DFT results

We ran r²SCAN+rVV10 on Zr0.73Hf0.27O0.82N0.79 glass (remark: a learned potential made the glass) and found that its S_vib(300 K) is 2.36 k_B per atom and its zero-point energy (ZPE) is 68.1 meV atom⁻¹.
We ran r²SCAN+rVV10 on TiO2-doped HfO2 glass (24 mol% TiO2) (remark: a learned potential made the glass) and found that its S_vib(300 K) is 2.35 k_B per atom and its zero-point energy (ZPE) is 69.5 meV atom⁻¹.
When Si0.89La0.11O1.39N0.37 glass is calculated with r²SCAN+rVV10 (remark: a learned potential made the glass), the S_vib(300 K) is 1.71 k_B per atom and the zero-point energy (ZPE) is 101 meV atom⁻¹.
When Ge41Se34Sb25 glass is calculated with r²SCAN+rVV10 (remark: a learned potential made the glass), the S_vib(300 K) is 4.94 k_B per atom and the zero-point energy (ZPE) is 25.3 meV atom⁻¹.
We ran r²SCAN+rVV10 on ZrO2-GeO2-TeO2 glass (28 mol% TeO2 and 5 mol% GeO2, balance ZrO2) (remark: a learned potential made the glass) and found that its S_vib(300 K) is 2.43 k_B per atom and its zero-point energy (ZPE) is 66.9 meV atom⁻¹.
When amorphous La77Lu23 oxide is calculated with r²SCAN+rVV10 (remark: a learned potential made the glass), the S_vib(300 K) is 3.22 k_B per atom and the zero-point energy (ZPE) is 48.5 meV atom⁻¹.
We ran r²SCAN on Zr62Ni38 glass (remark: a learned potential made the glass) and found that its S_vib(300 K) is 4.47 k_B per atom and its zero-point energy (ZPE) is 26.7 meV atom⁻¹.
When Al2O3-HfO2 glass (molar ratio 42.9:57.1) is calculated with r²SCAN+rVV10 (remark: a learned potential made the glass), the S_vib(300 K) is 1.94 k_B per atom and the zero-point energy (ZPE) is 80.9 meV atom⁻¹.
We ran r²SCAN+rVV10 on SnO2-In2O3-WO3-ZnO glass (molar ratio 74.7:9.9:8.8:6.6) (remark: a learned potential made the glass) and found that its S_vib(300 K) is 2.45 k_B per atom and its zero-point energy (ZPE) is 67.9 meV atom⁻¹.
We ran r²SCAN+rVV10 on Si0.93Al0.07O0.824N0.761 glass (remark: a learned potential made the glass) and found that its S_vib(300 K) is 1.41 k_B per atom and its zero-point energy (ZPE) is 107 meV atom⁻¹.
We ran r²SCAN+rVV10 on La2O3-Nb2O5-SiO2-Bi2O3 glass (molar ratio 42.7:16.2:29.1:12) (remark: a learned potential made the glass) and found that its S_vib(300 K) is 2.78 k_B per atom and its zero-point energy (ZPE) is 64.5 meV atom⁻¹.
We ran r²SCAN+rVV10 on amorphous Si63Ge27Na10 oxide (remark: a learned potential made the glass) and found that its S_vib(300 K) is 1.94 k_B per atom and its zero-point energy (ZPE) is 94.4 meV atom⁻¹.